Simulation summary

BaCrO₆Se (C2) | r²SCAN and HSE06 | static k value 13
AgAlTeSe (I212121) | r²SCAN and r²SCAN+rVV10 | static k value 9
PtS₈Sn₃ (R-3m) | r²SCAN and r²SCAN+rVV10 | static k value 12
Bi₂OSr₄ (P2₁/m) | r²SCAN and r²SCAN+rVV10 | static k value 19
Fe₂NiO₈P₂ (P2₁/c) | r²SCAN+U and HSE06 | static k value 7
BaAg2SiS4 (I222) | DFT-r2SCAN | static k value 11
layered perovskite lanthanum dititanate (P2₁) | BLYP | static k value 60 [measured: static permittivity = 60 (perovskite layer, ceramic)]
Er₃F₅O₂ (Pnma) | DFT-r2SCAN | static k value 12